{"compound": "tetragonal PdAgSn", "space_group": "P4/nmm, #129", "method": "r2SCAN", "ΔE_hull [meV/atom]": 122, "cohesive energy of the solid [eV/atom]": 3.62, "DOS(EF) [per eV per atom]": 0.35, "bare linear specific-heat coefficient γb [mJ/(mol K²)]": 2.49, "D_calc [g cm⁻³]": 10.02, "energy of formation including the spin-orbit interaction [eV/atom]": -0.208}